Calculated properties

| Crystal | Space group | Functional | Result |
|---|---|---|---|
| trigonal Zn5Cd2CuO8 | P3m1 | PBEsol | cell volume V 202.4 Å³; number of formula units Z 1 |
| triclinic SiGe3S4Se4 | P1 | rVV10 | cell volume (12 atoms) 313.8 Å³; volume per atom 26.15 Å³ |
| orthorhombic HgMgTeSe | Pmm2 | PET-MAD-S 1.6 (machine-learned potential) | unit cell volume (4 atoms) 124.8 Å³ |
| tetragonal Ni2SSe | I-4m2 | r2SCAN | cell volume V 545.5 Å³; number of formula units Z 8 |
| monoclinic InPt2Ca2 | C2/c | BEEF-vdW | unit cell volume (Z = 4) 473.3 Å³; volume per atom 23.67 Å³ |
| rhombohedral SnGeO3 | R-3 | r2SCAN | volume of the unit cell (hexagonal axes) 463.2 Å³; number of atoms in the cell 30 |
| Cd2ZnS3 | Imm2 | r2SCAN | unit cell volume 279.4 Å³; number of formula units Z 2; volume per atom 23.28 Å³ |
| CaPdAlSi2 | I-4m2 | BEEF-vdW | volume of the unit cell 178.9 Å³; number of formula units Z 2 |
| monoclinic Li2Ga2O7B2 | P21/m | HSE06 | unit cell volume 305.2 Å³; number of atoms in the cell 26; volume per atom 11.74 Å³ |
| orthorhombic PbK2As2 | Ibam | r2SCAN | cell volume (20 atoms) 710.7 Å³ |
| rock-salt gallium monotelluride | - | PBE | cell volume (Z = 4) 205.4 Å³ |
| trigonal Hg4Zn2STe5 | P3m1 | LDA | unit cell volume 360.8 Å³; number of atoms in the cell 12; volume per atom 30.07 Å³ |
| rhombohedral Cu7Na3S7 | R3m | r2SCAN | unit cell volume (hexagonal axes) 868.0 Å³; number of formula units Z 3 |
| rhombohedral Ge3Pb5 | R3m | LDA | unit cell volume (hexagonal axes, Z = 3) 793.3 Å³ |
| trigonal Ta2OsK3O9 | P-3m1 | r2SCAN | unit cell volume (Z = 1) 186.2 Å³ |
| monoclinic AlAuSeS | P2 | HSE06 | unit cell volume 162.9 Å³; number of atoms in the cell 8; volume per atom 20.36 Å³ |
| hexagonal boron monophosphide | P-6m2 | rev-vdW-DF2 | unit cell volume (Z = 2) 64.34 Å³ |
| PbHg2ZnTe4 | R3m | r2SCAN | unit cell volume (hexagonal axes, Z = 3) 871.6 Å³ |
| orthorhombic CuPd | Pmmn | LDA | unit cell volume 50.87 Å³; number of atoms in the cell 4 |
| tetragonal Ag2ZrHf | P4mm | r2SCAN+SOC | unit-cell volume (4 atoms) 78.50 Å³ |
| trigonal NiPdCo4 | P3m1 | PBEsol | volume of the conventional unit cell (Z = 1) 67.42 Å³; volume per atom 11.24 Å³ |
| RbY20Ge18Te2 | Cmmm | r2SCAN | unit cell volume 1993 Å³; number of formula units Z 2; volume per atom 24.31 Å³ |
| orthorhombic WMoB | Cmcm | optB86b-vdW | cell volume V 146.4 Å³; number of atoms in the cell 12 |
| rhombohedral UGd2O4Se | R-3m | r2SCAN | conventional cell volume (hexagonal axes, 24 atoms) 392.4 Å³; volume per atom 16.35 Å³ |